First-principles data

At the HSE06 level, VRb3F6 (P-1) shows a largest absolute integrated magnetization in any V atomic sphere of 1.55 Bohr magnetons.
At the r²SCAN with HSE06 band edges level, a vacant Cu site (Va_Cu) in InZn2CuSe4 (I-42m) (in the growth that favours it most) shows a formation energy E_f of the defect with charge 0 for a Fermi level at the top of the valence band of 0.78 eV and a formation energy E_f of the defect with charge -1 for a Fermi level at the top of the valence band of 0.84 eV.
At the r²SCAN with HSE06 band edges level, a vacant N site (Va_N) in NbMg2LaN4 (Pmn21) (site 4b at 0.22 0.66 0.61, in the growth that favours it most) (remark: further charges may be stable) shows a formation energy E_f of the defect with charge -3 for a Fermi level at the top of the valence band of 12.78 eV.
According to LAK, HgCd5S3Te3 (Cm) (-0.8% biaxial strain in the (001) plane) has an effective mass of electrons of 0.12 mₑ.
At the HSE06 level, C16H12Cl4N2O2 (C2/c) shows a theoretical minimum direct energy gap of 2.52 eV and a theoretical energy gap including spin-orbit interaction of 2.49 eV.
At the r²SCAN+rVV10 level, antimonene monolayer on a TaS2 electrode shows a W_ad (unrelaxed) of 0.313 J m⁻², a height of the monolayer above the substrate surface of 3.257 angstrom, a contact work function of 6.107 eV and a vacuum level shift on adding the 2D layer of -1.005 eV.
At the r²SCAN+SOC level, Ag substituting for Au in Nb3Au (P4/mmm) (1 in 8) (remark: doubtful: it includes the strain energy of another functional's geometry) shows a substitution energy E_sub of 1.1 eV.
At the TPSS level, TaP (Fm-3m) shows a near-Fermi-level density of states (DOS, window half-width ≈ 0.2 eV) of 0.677 states/eV per atom and a mean Fermi velocity ⟨v_F⟩ of 7.262 10⁵ m/s.
According to r2SCAN, Rb2SrZn3F12 (R-3m) has a mean atomic volume of 15 Å3/atom.
At the r²SCAN+rVV10 level, Tl3YCl6 (C2) shows a mean Bader basin volume V_Bader of Tl of 32.1 Å3, a mean Bader basin volume V_Bader of Y of 13.9 Å3 and a mean Bader basin volume V_Bader of Cl of 33.4 Å3.
At the r2SCAN level, PaBa2O4 (Pbam) (remark: without LO-TO splitting) shows a highest optical phonon frequency at Γ of 506 1/cm.
At the r2SCAN level, HfCo2Pd (P4/mmm) shows an absorptive part of the interband relative permittivity at 0.5 eV of 19, an absorptive part of the interband relative permittivity at 0.75 eV of 17, an absorptive part of the interband relative permittivity at 1 eV of 15, an absorptive part of the interband relative permittivity at 1.25 eV of 19, an absorptive part of the interband relative permittivity at 1.5 eV of 17 and an absorptive part of the interband relative permittivity at 2 eV of 30.
At the r²SCAN+U+rVV10 level, C3H9F6N3O2V2 (P2221) shows a NN N–H separation of 1.03 angstrom, a NN C–H separation of 1.08 angstrom, a NN V–O separation of 1.59 angstrom, a NN H–F separation of 1.69 angstrom and a NN V–F separation of 1.91 angstrom.
According to r²SCAN+rVV10, TlYZnSe3 (Cmcm) has a theoretical minimum direct energy gap of 2.38 eV and a theoretical energy gap including spin-orbit interaction of 2.17 eV.
At the r2SCAN level, Au2SrO4 (I41/a) (at 600 K) shows a phonon frequency below which 50% of the heat is carried for a grain size of 100 nm of 66 1/cm and a phonon frequency below which 90% of the heat is carried for a grain size of 100 nm of 166 1/cm.
According to rev-vdW-DF2, a sheet of AuPS2 (Pm) (2 layers) has a cleavage energy E_cl of 0.4 J m⁻².
At the r2SCAN level, AlRuNiSc (F-43m) shows a n(Al 3p) per atom summed over filled states of 2.3 and a centre of gravity of the occupied Al 3p states with respect to the Fermi energy of -3.38 eV.
According to r2SCAN, CrGd4OS6 (Cc) has a Weiss temperature θ_W of -26 K.
According to r2SCAN, W3Fe5 (P4/mmm) (at 4.5 GPa) has a frequency of the lowest Γ-point optical mode (negative values denote imaginary frequencies) of 83.94 1/cm.
According to r2SCAN, MgZrAu2Ga2 (P-6m2) has an E_form of -0.6 eV atom⁻¹.
At the r2SCAN level, HfMn4Ni15 (P4/mmm) shows a NN Mn–Ni separation of 2.50 angstrom, a first-neighbor distance r(Ni–Ni) of 2.50 angstrom and a NN Hf–Ni separation of 2.54 angstrom.
According to r2SCAN, Co2Y3Ge4 (C2/m) has a one-dimensional rms displacement of Y atoms at 0 K of 0.038 angstrom, a one-dimensional rms displacement of Co atoms at 0 K of 0.042 angstrom and a one-dimensional rms displacement of Ge atoms at 0 K of 0.041 angstrom.
According to r2SCAN, CdCu2SiS4 (I-42m) has a Pugh ratio (K/G) of 2.62, a compressional wave velocity of 5.35 km s⁻¹, a transverse speed of sound of 2.69 km s⁻¹, a mean sound velocity v_m of 3.02 km s⁻¹, a Debye temperature of 336 K and a κ_L,min of 0.84 W/m·K.
At the r²SCAN+rVV10 level, SrGeAs2 (C2/c) shows an E_form of -0.7 eV atom⁻¹.